Calculated properties

Au₃Nd₃Sb₄ [I4̄3d] / r²SCAN+rVV10 / isochoric heat capacity (50 K): 127 J/(mol K) / isochoric heat capacity (100 K): 205 J/(mol K) / isochoric heat capacity (200 K): 237 J/(mol K) / isochoric heat capacity (298 K): 244 J/(mol K) / isochoric heat capacity (600 K): 248 J/(mol K) / isochoric heat capacity (1000 K): 249 J/(mol K)
Au₃CoZr₂ [P4mm] / PBEsol+DMFT / electronic heat capacity coefficient γ: 23.364 mJ/(mol K²)
Ru₂As₃Bi [Pm] / PBEsol+DMFT / electronic heat capacity coefficient γ: 0.570 mJ/(mol K²)
CoMg₂Sc₃ [Cmmm] / r2SCAN meta-GGA / energy above hull: 147 meV/atom / cohesive energy: 3.39 eV/atom / states at Fermi level: 1.02 per eV per atom / unenhanced Sommerfeld coefficient: 14.46 mJ/(mol K²) / density: 3.06 g/cm³
TiCo10B3 [Fm-3m] / r2SCAN meta-GGA / energy above hull: 91 meV/atom / cohesive energy: 5.23 eV/atom / states at Fermi level: 0.75 per eV per atom / unenhanced Sommerfeld coefficient: 24.8 mJ/(mol K²) / density: 7.99 g/cm³
Au₃Pt₉Zr₉Y₃Sb₁₆ [R3] / a learned potential, harmonic, on a structure that the potential relaxed and DFT didn't / ratio of the lowest phonon gap's upper edge to its lower (1 if there is no gap) by a learned potential: 1.09 / zero-point energy by a learned potential: 25.0 meV per atom / vibrational entropy at 298 K by a learned potential: 1528 J/(mol K)
Mn₇VP₁₂O₄₈ [P1] / r²SCAN+U / energy above hull: 72 meV/atom / states at Fermi level: 0.31 per eV per atom / unenhanced Sommerfeld coefficient: 50.3 mJ/(mol K²) / density: 3.37 g/cm³
BiMg₂Se [R3̄m] / r2SCAN meta-GGA / energy above hull: 88 meV/atom / cohesive energy: 2.84 eV/atom / states at Fermi level: 0.24 per eV per atom / unenhanced Sommerfeld coefficient: 2.24 mJ/(mol K²) / density: 5.86 g/cm³ / formation energy with spin-orbit coupling: -0.776 eV/atom
Ti₂S₂SeTe [Pm] / PBEsol+DMFT / electronic heat capacity coefficient γ: 7.002 mJ/(mol K²)
BaC₆ [P6₃/mmc] / r2SCAN meta-GGA / energy above hull: 0.0 meV/atom / cohesive energy: 6.96 eV/atom / states at Fermi level: 0.21 per eV per atom / unenhanced Sommerfeld coefficient: 3.50 mJ/(mol K²) / density: 4.07 g/cm³
SnAl₁₂Mg₁₆ [Cm] / r2SCAN meta-GGA / energy above hull: 32 meV/atom / cohesive energy: 2.55 eV/atom / states at Fermi level: 0.36 per eV per atom / unenhanced Sommerfeld coefficient: 24.6 mJ/(mol K²) / density: 2.40 g/cm³ / formation energy with spin-orbit coupling: -0.010 eV/atom
Al₂AuCuTe₄ [I4̄] / r²SCAN+rVV10 / isochoric heat capacity (50 K): 83.2 J/(mol K) / isochoric heat capacity (100 K): 136.0 J/(mol K) / isochoric heat capacity (200 K): 176.0 J/(mol K) / isochoric heat capacity (298 K): 188.0 J/(mol K) / isochoric heat capacity (600 K): 196.8 J/(mol K) / isochoric heat capacity (1000 K): 198.4 J/(mol K)
Rb₆OBr₄ [R3̄c] / r²SCAN+rVV10 / vibrational entropy (50 K): 123 J/(mol K) / vibrational entropy (100 K): 266 J/(mol K) / vibrational entropy (200 K): 439 J/(mol K) / vibrational entropy (298 K): 544 J/(mol K) / vibrational entropy (600 K): 735 J/(mol K) / vibrational entropy (1000 K): 874 J/(mol K)
MgCd2O3 [P-3m1] / r2SCAN meta-GGA / isochoric heat capacity (50 K): 21.6 J/(mol K) / isochoric heat capacity (100 K): 58.8 J/(mol K) / isochoric heat capacity (200 K): 107.4 J/(mol K) / isochoric heat capacity (298 K): 127.2 J/(mol K) / isochoric heat capacity (600 K): 143.4 J/(mol K) / isochoric heat capacity (1000 K): 147.6 J/(mol K)
AlAgPd₂ [P4/mmm] / r2SCAN meta-GGA / energy above hull: 2 meV/atom / cohesive energy: 4.29 eV/atom / states at Fermi level: 0.28 per eV per atom / unenhanced Sommerfeld coefficient: 2.68 mJ/(mol K²) / density: 9.59 g/cm³
ScTa6Sn6 [P6/mmm] / r2SCAN meta-GGA / energy above hull: 0.0 meV/atom / cohesive energy: 5.67 eV/atom / states at Fermi level: 0.16 per eV per atom / unenhanced Sommerfeld coefficient: 4.9 mJ/(mol K²) / density: 11.25 g/cm³ / formation energy with spin-orbit coupling: -0.186 eV/atom
Mo3AlGa2Sb3 [Fmm2], -1.6% biaxial strain in the (100) plane / PBEsol+DMFT / electronic heat capacity coefficient γ: 2.700 mJ/(mol K²)
VPu₃Rb₃S₈ [R3̄m] / r²SCAN+rVV10 / energy above hull: 52 meV/atom / cohesive energy: 4.63 eV/atom / states at Fermi level: 0.50 per eV per atom / unenhanced Sommerfeld coefficient: 17.8 mJ/(mol K²) / density: 5.10 g/cm³ / formation energy with spin-orbit coupling: -1.746 eV/atom
amorphous BSiAlON (14.6 at.% B, 13.8 at.% Si, 13.3 at.% Al, 36.2 at.% O and 22.2 at.% N) / r²SCAN+rVV10 (remark: a learned potential made the glass) / vibrational entropy at 300 K: 1.42 k_B per atom / zero-point energy: 112 meV/atom
aluminium trifluoride (AlF3) [P6₃22] / r²SCAN, harmonic, at constant volume / harmonic heat capacity at 298 K by r2SCAN: 73.2 J/(mol K) [measured: AlF3 (R-3c): heat capacity = 75.1 J/(mol K) (298 K)]
Ru₂TaTi [P4/mmm] / r2SCAN meta-GGA / energy above hull: 31 meV/atom / cohesive energy: 6.92 eV/atom / states at Fermi level: 0.76 per eV per atom / unenhanced Sommerfeld coefficient: 7.12 mJ/(mol K²) / density: 11.9 g/cm³ / formation energy with spin-orbit coupling: -0.611 eV/atom
Bi₂InZr [P4/mmm] / r²SCAN+rVV10 / energy above hull: 97 meV/atom / cohesive energy: 3.65 eV/atom / states at Fermi level: 0.43 per eV per atom / unenhanced Sommerfeld coefficient: 4.04 mJ/(mol K²) / density: 9.94 g/cm³ / formation energy with spin-orbit coupling: -0.186 eV/atom
half-Heusler LiMgSb [F-43m] / PET-OMAD-S (machine-learned potential) / lowest optical phonon at the zone centre (negative if imaginary): 217.2 cm⁻¹ / mean linear thermal expansion coefficient at 300 K: 16.26 10⁻⁶/K / mean Grüneisen parameter at 300 K: 1.128 / heat capacity at constant pressure at 300 K: 70.14 J/(mol K) / entropy at 298.15 K: 95.19 J/(mol K)
ZrCuAgZn [F-43m] / r2SCAN meta-GGA / energy above hull: 68 meV/atom / cohesive energy: 3.63 eV/atom / states at Fermi level: 0.37 per eV per atom / unenhanced Sommerfeld coefficient: 3.48 mJ/(mol K²) / density: 8.55 g/cm³